triclinic ordered RbAlSe1.5S0.5 in P1 by DFT-r2SCAN → clamped-ion permittivity ε_∞ computed with the r2SCAN functional 3.65
rhombohedral KLiGeF6 in R3 by DFT-r2SCAN → clamped-ion permittivity ε_∞ computed with the r2SCAN functional 1.82
monoclinic LiBeF3 in P2_1/c by DFT-r2SCAN → clamped-ion permittivity ε_∞ computed with the r2SCAN functional 1.92
orthorhombic Mg2RuH4 in Cmcm by DFT-r2SCAN → clamped-ion permittivity ε_∞ computed with the r2SCAN functional 6.02
orthorhombic BaP2N4 in Imm2 by DFT-r2SCAN → clamped-ion permittivity ε_∞ computed with the r2SCAN functional 4.33
Bi2Be2O5 in C2/c by DFT-r2SCAN → clamped-ion permittivity ε_∞ computed with the r2SCAN functional 5.47
tetragonal Na2CdTiS4 in I-4 by DFT-r2SCAN → clamped-ion permittivity ε_∞ computed with the r2SCAN functional 4.49
calciborite (CaB2O4) in Pccn by DFT-r2SCAN → clamped-ion permittivity ε_∞ computed with the r2SCAN functional 2.76
cubic Ag2BeCl4 in Fd-3m by DFT-r2SCAN → clamped-ion permittivity ε_∞ computed with the r2SCAN functional 3.64
cubic Rb2ZrBr6 in Fm-3m by DFT-r2SCAN → clamped-ion permittivity ε_∞ computed with the r2SCAN functional 3.41
tetragonal LiAgBr2 in P-4m2 by DFT-r2SCAN → clamped-ion permittivity ε_∞ computed with the r2SCAN functional 3.29
rhombohedral RaThBr6 in R-3 by DFT-r2SCAN → clamped-ion permittivity ε_∞ computed with the r2SCAN functional 3.73
tetragonal ordered ZnTe0.75S0.25 in I-42m by DFT-r2SCAN → clamped-ion permittivity ε_∞ computed with the r2SCAN functional 7.35
tetragonal SrAu2O4 in I4_1/a by DFT-r2SCAN → clamped-ion permittivity ε_∞ computed with the r2SCAN functional 5.84
monoclinic Na2ZnSnO4 in P2/m by DFT-r2SCAN → clamped-ion permittivity ε_∞ computed with the r2SCAN functional 3.45
K2Ga2As2O7 in P-3m1 by DFT-r2SCAN → clamped-ion permittivity ε_∞ computed with the r2SCAN functional 2.85
SiS2 in C2 by DFT-r2SCAN → clamped-ion permittivity ε_∞ computed with the r2SCAN functional 3.16
Na2SrSnS4 in Fmm2 by DFT-r2SCAN → clamped-ion permittivity ε_∞ computed with the r2SCAN functional 4.66
orthorhombic BaSbO2Cl in Cmcm by DFT-r2SCAN → clamped-ion permittivity ε_∞ computed with the r2SCAN functional 3.83
tetragonal BaSr2GaS4Cl in I4/mcm by DFT-r2SCAN → clamped-ion permittivity ε_∞ computed with the r2SCAN functional 4.62
LiPO3 in Cc by DFT-r2SCAN → clamped-ion permittivity ε_∞ computed with the r2SCAN functional 2.10
hexagonal Ba4OCl6 in P6_3mc by DFT-r2SCAN → clamped-ion permittivity ε_∞ computed with the r2SCAN functional 3.00
hexagonal RhBO3 in P6_3/m by DFT-r2SCAN → clamped-ion permittivity ε_∞ computed with the r2SCAN functional 5.53
cubic CsMgF3 in Pm-3m by DFT-r2SCAN → clamped-ion permittivity ε_∞ computed with the r2SCAN functional 2.36
rhombohedral AlAsO3 in R-3 by DFT-r2SCAN → clamped-ion permittivity ε_∞ computed with the r2SCAN functional 3.32
tetragonal SrZrN2 in P4/nmm by DFT-r2SCAN → clamped-ion permittivity ε_∞ computed with the r2SCAN functional 6.25
monoclinic CsSiPTe in P2_1/c by DFT-r2SCAN → clamped-ion permittivity ε_∞ computed with the r2SCAN functional 8.87
monoclinic AlSbO4 in P2/c by DFT-r2SCAN → clamped-ion permittivity ε_∞ computed with the r2SCAN functional 3.71
antifluorite K2Po by DFT-r2SCAN → clamped-ion permittivity ε_∞ computed with the r2SCAN functional 3.59
CaAl2P2 in P63/mmc by DFT-r2SCAN → clamped-ion permittivity ε_∞ computed with the r2SCAN functional 9.13
Cs2AgPSe4 in C2 by DFT-r2SCAN → clamped-ion permittivity ε_∞ computed with the r2SCAN functional 4.38
spinel MgSc2Se4 by DFT-r2SCAN → clamped-ion permittivity ε_∞ computed with the r2SCAN functional 6.64